First-principles data

Formula; Symmetry; Functional; Volume per atom [Å³/atom]
Sc2Mg2Au3; R-3m; DFT-r2SCAN; 20.4
Sr4SnRuO8; P4/mmm; DFT-r2SCAN; 14.3